With r²SCAN, we obtain for orthorhombic Pt₆Mg₅Sc (Cmmm) an E_hull of 0.0 meV per atom, an atomization energy per atom of 4.88 eV atom⁻¹, a density of states at the Fermi level of 0.23 per eV per atom, a γ_band of 6.5 mJ/(mol K²), a density of 11.7 g cm⁻³ and a formation enthalpy with spin-orbit coupling of -0.953 eV atom⁻¹. With r²SCAN, we obtain for orthorhombic AlY₆S₄ (Cmcm) an E_hull of 0.0 meV per atom, an atomization energy per atom of 5.41 eV atom⁻¹, a density of states at the Fermi level of 0.49 per eV per atom, a γ_band of 12.6 mJ/(mol K²) and a density of 4.48 g cm⁻³. With a learned potential, quasi-harmonic to first order, at constant pressure, without any electrons' part, on a structure that the potential relaxed and DFT didn't, we obtain for Ti3Fe2Ga (Fd-3m) a heat capacity at constant pressure at 300 K by a learned potential of 139.8 J/(mol K). With PBEsol+DMFT, we obtain for trigonal Sn₃VS₇Te (P3m1) a linear specific heat coefficient γ of 68.34 mJ/(mol K²). With PBEsol, we obtain for LuSc3N4 (P4/mmm) a lowest optical phonon frequency at Γ (imaginary shown as negative) of 135.4 cm^-1, an average linear CTE at 300 K of 8.158 ×10⁻⁶ K⁻¹, an in-plane (⊥ c) coefficient of linear thermal expansion at 300 K of 8.098 ×10⁻⁶ K⁻¹, a c-axis coefficient of thermal expansion (CTE) at 300 K of 8.279 ×10⁻⁶ K⁻¹, a heat-capacity-weighted average of the mode Grüneisen parameters at 300 K of 1.803 and a C_P(T = 300 K) of 157.44 J/(mol K). With r²SCAN, we obtain for hexagonal MoO₃ (P6₃/m) a vibrational entropy at 50 K of 6.4 J/(mol K), a vibrational entropy at 100 K of 21.6 J/(mol K), a vibrational entropy at 200 K of 53.6 J/(mol K), a vibrational entropy at 298 K of 79.6 J/(mol K), a vibrational entropy at 600 K of 136.4 J/(mol K) and a vibrational entropy at 1000 K of 184.0 J/(mol K). Experimentally, MoO3 (phase not stated) has a standard entropy of 18.6 cal/(mol K) (298 K, nonstoichiometric compound). With r²SCAN, we obtain for orthorhombic Sn₂Zn₃La₃ (Cmcm) an E_hull of 82 meV per atom, an atomization energy per atom of 3.45 eV atom⁻¹, a density of states at the Fermi level of 0.59 per eV per atom, a γ_band of 11.20 mJ/(mol K²), a density of 6.45 g cm⁻³ and a formation enthalpy with spin-orbit coupling of -0.609 eV atom⁻¹. Calculations on Ca3Rh4Ga4 (I-43m) with r²SCAN yield an E_hull of 31 meV per atom, an atomization energy per atom of 4.32 eV atom⁻¹, a density of states at the Fermi level of 0.30 per eV per atom, a γ_band of 7.8 mJ/(mol K²) and a density of 6.15 g cm⁻³. With r²SCAN, we obtain for trigonal Ni₂YLaGe₂ (P-3m1) an E_hull of 26 meV per atom, an atomization energy per atom of 4.96 eV atom⁻¹, a density of states at the Fermi level of 0.89 per eV per atom, a γ_band of 12.60 mJ/(mol K²) and a density of 6.83 g cm⁻³. With r²SCAN, we obtain for monoclinic Sc₆As₃P₂S (C2/m) an E_hull of 7 meV per atom, an atomization energy per atom of 5.28 eV atom⁻¹, a density of states at the Fermi level of 0.17 per eV per atom, a γ_band of 4.9 mJ/(mol K²) and a density of 4.18 g cm⁻³. With r²SCAN, we obtain for ZrAl3-type Pd₃Mg a constant-volume heat capacity (Cv, 50 K) of 30.8 J/(mol K), a constant-volume heat capacity (Cv, 100 K) of 66.0 J/(mol K), a constant-volume heat capacity (Cv, 200 K) of 88.8 J/(mol K), a constant-volume heat capacity (Cv, 298 K) of 94.4 J/(mol K), a constant-volume heat capacity (Cv, 600 K) of 98.4 J/(mol K) and a constant-volume heat capacity (Cv, 1000 K) of 99.2 J/(mol K). Calculations on Sr2CaAg3Bi4 (P-4m2) with r2SCAN+rVV10 yield an E_hull of 84 meV per atom, an atomization energy per atom of 3.12 eV atom⁻¹, a density of states at the Fermi level of 0.14 per eV per atom, a γ_band of 3.2 mJ/(mol K²), a density of 7.71 g cm⁻³ and a formation enthalpy with spin-orbit coupling of -0.518 eV atom⁻¹. Calculations on orthorhombic NiCrP (Pnma) with r²SCAN yield an E_hull of 0.0 meV per atom, an atomization energy per atom of 4.45 eV atom⁻¹, a density of states at the Fermi level of 0.15 per eV per atom, a γ_band of 1.05 mJ/(mol K²) and a density of 6.62 g cm⁻³. Calculations on tetragonal Tc₂Ca₂SrBa₃O₁₂ (P-4) with PBEsol+DMFT yield a linear specific heat coefficient γ of 53.92 mJ/(mol K²). Calculations on Sr3Pd6In2 (Im-3m) with r²SCAN yield an E_hull of 29 meV per atom, an atomization energy per atom of 3.83 eV atom⁻¹, a density of states at the Fermi level of 0.42 per eV per atom, a γ_band of 10.9 mJ/(mol K²) and a density of 7.58 g cm⁻³. With r²SCAN, we obtain for tetragonal Ca₅Ge₃H (I4/mcm) an E_hull of 0.0 meV per atom, an atomization energy per atom of 3.45 eV atom⁻¹, a density of states at the Fermi level of 0.45 per eV per atom, a γ_band of 9.63 mJ/(mol K²) and a density of 3.24 g cm⁻³.